{"compound": "Y2NiMnO6", "space_group": "P21/c", "method": "r2SCAN+U", "Y-site Vzz [×10²¹ V/m²]": -7.15, "ηQ(Y)": 0.28, "Ni-site Vzz [×10²¹ V/m²]": -1.60, "ηQ(Ni)": 0.54, "Ni NQCC (absolute value) [MHz]": 6.27, "frequency of the uppermost Ni NQR line [MHz]": 3.28}
{"compound": "zinc-blende ZnS", "space_group": "F-43m", "system": "Zn vacancy", "method": "HSE06", "remark": "the host may rearrange around v_Zn(+1)", "total magnetisation (charge state +1) [Bohr magnetons]": 1}
{"compound": "Pu(HPO3)2", "space_group": "P-3m1, trigonal", "method": "r2SCAN+rVV10", "net magnetic moment μ [μ_B/atom]": 0.0}
{"compound": "CaTi5O11", "space_group": "Pnma, orthorhombic", "system": "electron carriers", "method": "r2SCAN + SOC", "S at carrier concentration 1e+18 cm⁻³ and T = 600 K [μV/K]": -761, "S at carrier concentration 1e+19 cm⁻³ and T = 600 K [μV/K]": -563, "S at carrier concentration 1e+20 cm⁻³ and T = 600 K [μV/K]": -365, "S at carrier concentration 1e+21 cm⁻³ and T = 600 K [μV/K]": -169}
{"compound": "Fe2Ir2Co2GaSi", "space_group": "P-4m2, tetragonal", "method": "HSE03", "electronic density of states near the Fermi level (within about 0.2 eV) [states/eV per atom]": 0.216, "spin polarization P close to the Fermi level [%]": 43.23, "maximum atom-resolved spin moment [Bohr magnetons]": 3.439}
{"compound": "Sc8As3Te4Se", "space_group": "R-3m, rhombohedral", "method": "r2SCAN", "imaginary part of the interband dielectric function at 3 eV": 7.2, "imaginary part of the interband dielectric function at 5 eV": 9.2}
{"compound": "Co3Sn5Ge", "space_group": "C2/m", "method": "r2SCAN", "remark": "metallic, and in good metals electrons carry most of the heat", "ratio of bulk modulus to shear modulus": 1.83, "P-wave velocity VP [km/s]": 4.45, "transverse sound velocity [km/s]": 2.50, "Debye velocity [km/s]": 2.78, "Debye temperature TD [K]": 302, "minimum lattice thermal conductivity [W/m-K]": 0.70}
{"compound": "Ba3MgTa2O9", "space_group": "P-3m1, trigonal", "system": "Tb substitutional on Ba, under growth conditions most conducive to the defect, on the 1a site at (0, 0, 0)", "method": "r2SCAN with HSE06 band edges", "remark": "further charges may be stable", "energy of formation for net charge +1 with the electron chemical potential at the VBM [eV]": -2.74}
{"compound": "Ca4ZnCoSi4O14", "space_group": "P-4, tetragonal", "method": "r2SCAN+U", "Zn NQCC (absolute value) [MHz]": 3.36, "frequency of the uppermost Zn NQR line [MHz]": 1.01, "Co-site Vzz [×10²¹ V/m²]": 1.26, "ηQ(Co)": 0.00, "Co NQCC (absolute value) [MHz]": 12.8, "frequency of the uppermost Co NQR line [MHz]": 2.75}
{"compound": "AgMnO4", "space_group": "P21/c", "system": "holes", "method": "HSE06 + SOC", "S at carrier concentration 1e+18 cm⁻³ and T = 300 K [μV/K]": 642, "S at carrier concentration 1e+19 cm⁻³ and T = 300 K [μV/K]": 444, "S at carrier concentration 1e+20 cm⁻³ and T = 300 K [μV/K]": 250, "S at carrier concentration 1e+21 cm⁻³ and T = 300 K [μV/K]": 77}
{"compound": "Mg2CdTe3", "space_group": "Cc, monoclinic", "system": "H interstitial defect", "method": "DD-RSH-CAM", "transition level (+1/-1) above Ev [eV]": 1.66, "transition level (+1/-1) below Ec [eV]": 1.64}
{"compound": "ZrAgIn", "space_group": "P6_3/mmc, hexagonal", "method": "HSE06", "remark": "without LO-TO splitting", "maximum zone-center phonon frequency (no LO-TO splitting) [cm⁻¹]": 202}